Calculated properties

Task: estimate the r2SCAN result for Ge1 Sb1 Ti1 (space group P4/nmm, no. 129).
Answer: Drude plasma frequency in the a direction 4.7 eV and Drude plasma energy ħω_p in the c direction 2.3 eV

Task: estimate the r²SCAN with spin–orbit coupling result for Bi1 Ca1 O5 Ta1 (space group Pbca, no. 61).
Answer: valence-band spin splitting 0.00 meV, valence-band spin-splitting strength αv 0.00 eV Å, spin splitting of the conduction band 0.00 meV and conduction-band spin-splitting coefficient α 0.00 eV Å

Q: What does r²SCAN+rVV10 give for amorphous La59Hf31Zr5Te5 oxide (remark: a learned potential made the glass; this method failed its lab check; its conductivities tend to be low)?
A: The thermal conductivity at 300 K from Allen-Feldman theory is 0.725 W/m·K and the thermal diffusivity coefficient at 300 K is 0.328 mm²/s.

Q: What does r²SCAN+rVV10 and r²SCAN give for Al2 Se2 Te1 (space group I4_1md, no. 109)?
A: The dimensionless Fröhlich coupling strength for electrons is 0.667, the polaron binding energy E_pol (electron) is 25 meV, the electron-polaron mass m_pol is 0.46 m0 and the mean energy of the longitudinal polar phonons is 37 meV.

Task: estimate the r²SCAN shifted to the HSE06 gap result for Al1 F6 Pd1 Rb1 (space group Pnma, no. 62).
Answer: direct absorption edge (α = 1 μm⁻¹) 4.16 eV, theoretical absorption threshold measured from the band-gap energy 0.47 eV, direct absorption edge (α = 10 μm⁻¹) 4.22 eV, linear absorption coefficient (direct transitions, 589 nm) 0.00 per μm and maximum theoretical PV efficiency for a 0.5-micrometer-thick absorber (direct absorption only) 0.1 %

Task: estimate the r²SCAN+U result for Cu1 F6 Ga1 Ni1 (space group P-31c, no. 163).
Answer: modulus of elasticity in shear 12.4 GPa, Young's modulus (Y) 35.1 GPa, Poisson's ratio 0.42, volumetric mass density 4.78 g/cm^3, modulus of hydrostatic compression 63.4 GPa and Ranganathan–Ostoja-Starzewski anisotropy index 6.9

Task: estimate the r²SCAN+DMFT at 600 K with J = 1 eV and a fixed double counting result for MnCoB2 (space group Pmc21) (j: 1.0, double counting: fixed, bands: r2scan, kelvin: 600).
Answer: proportion of states on the magnetic ions at the poorer edge of the DMFT band gap, defined as 0 if the gap is absent or set by a broad band 0.00 %

Q: What does HSE06 give for B2 N2 Se1 (space group P2_1, no. 4)?
A: The theoretical direct gap Eg^dir is 2.35 eV.

Task: estimate the r²SCAN with HSE06 band edges result for the Au–InP(001) interface (remark: this method failed a lab check: a barrier's change between two contacts on one III–V crystal; this method failed a lab check: a barrier's change between two nitrides or other such compounds on Si or Ge).
Answer: φBn 0.50 eV and φBp 0.84 eV
Measurements on Au on InP find a Schottky barrier for electrons of 0.53 eV ((100) face, 300 K, n-type, chemically etched surface, C-V) and a Schottky barrier for holes of 0.76 eV (300 K, vacuum cleaved, C-V).

Q: What does r2SCAN give for Bi1 O4 Sm1 (space group C2/c, no. 15) (remark: 4f levels left out)?
A: The E_above_hull is 7 meV atom⁻¹, the volumetric mass density is 8.48 g/cm^3 and the E_form (SOC) is -2.106 eV per atom.

Q: What does r2SCAN give for titanium containing dissolved iodine?
A: The rate of change of γSF with solute content is -31.774 mJ/m² per at.%, the stacking fault energy of the pure metal is 349.498 mJ/m² and the ΔV per solute atom is 3.885 Å³.

Task: estimate the r2SCAN result for Au6 Cu2 Pt1 (space group C2/m, no. 12).
Answer: Fermi-level density of states 0.31 per eV per atom